Formula; Symmetry; Method; Remark; Result
Ba₂BeP₂; Ibam; r2SCAN+rVV10; -; total spin moment per formula unit 0.00 μB
In₃UCl₇; Cm; r2SCAN+U; -; total magnetic moment 2.00 μB per formula unit
Ba₃Ta₂O₈; R-3m; r²SCAN; -; magnetic moment per formula unit 0.00 μB
Ta₄Si; P2₁/m; r²SCAN; -; magnetic moment per formula unit 0.00 μB
TiNbO₃N; P-1; r²SCAN; -; total spin moment per formula unit 0.00 μB
Li₃Ni₂In₃O₈; C2; r2SCAN+U; -; total spin moment per formula unit 0.00 μB
PbZr₂O₂; I4/mmm; r²SCAN; the magnetic order is undecided; total spin moment per formula unit 0.00 μB
CoP2O6; P-31m; HSE; not the ground state; total magnetic moment per formula unit 3.00 μB
Cu₂MnSiS₄; I-42m; HISS; other calculations of this phase find no net moment; total spin moment 5.00 μB per formula unit
Hf₂VN₄; Pnma; r²SCAN; the magnetic order is undecided; total spin moment 0.89 μB per formula unit
delafossite CuScO2; R-3m; r2SCAN+U; -; magnetic moment 0.00 μB/formula unit
sarcopside-type Ni₃(PO₄)₂; -; r2SCAN+U; -; net moment 2.00 μB/formula unit
Ca4ScSn3; I4/mcm; r²SCAN; -; magnetic moment per formula unit 0.00 μB
Pb₂ZrRuO₆; P4/mmm; GGA-PBE; another spin order may be lower; total spin moment 2.06 μB/formula unit
Pd₁₁Ag₂₄Po; Cm; r²SCAN; -; net moment m per formula unit 0.00 Bohr magnetons
Ca₂CoPtO₆; P-1; r2SCAN+U; -; net magnetic moment 0.00 μB per formula unit
Ni₂ZrAl; Fm-3m; MS2; in its own antiferromagnetic order; magnetic moment 0.00 μB/formula unit
Mg2FeOsO6; R3; r2SCAN+U; -; magnetic moment 2.0 μB/formula unit
Ir₄Zn; I4/m; r²SCAN; -; net moment 0.00 μB/formula unit
SrLuAlO4; C2/m; r²SCAN; -; total magnetic moment 0.00 μB per formula unit
thortveitite-type Cd2As2O7; C2/m; r²SCAN; -; magnetic moment 0.00 μB/formula unit
NbAgCo2Ni2; Imm2; BEEF-vdW; another spin order may be lower; magnetic moment 1.89 μB/formula unit
NdHI2; R3m; rVV10+SOC; not the ground state; net magnetic moment 2.98 μB/formula unit
Mn₆NiGaN₂; Fm-3m; r²SCAN; -; magnetic moment 21.14 μB/formula unit
Ba2AuO2I; R-3m; r2SCAN+rVV10; -; total spin moment 0.00 μB per formula unit
Hf₃N₄; Cmcm; HSE; -; magnetic moment 0.00 μB/formula unit
Hg₅TeSe₄; P3m1; GGA-PBEsol; -; net magnetic moment 0.00 μB/formula unit
LaTiBi; P4/nmm; r²SCAN; -; net moment m per formula unit 1.78 Bohr magnetons
Al₂SiTe; I-42d; r²SCAN; -; total magnetic moment 0.00 μB/formula unit
Co₄PdPt₄; I4/mmm; r²SCAN; -; magnetic moment per formula unit 9.50 μB
Na₂Ca₃Al₂F₁₄; I2₁3; r²SCAN; -; magnetic moment 0.00 μB per formula unit
LaTaCuSi; Pmmm; r²SCAN; -; net moment per formula unit 0.00 μB